CsSnBi (Pnma), temperature: 300; r²SCAN; κph ∥ c (300 K, BTE, r2SCAN) 0.13 W/(m K)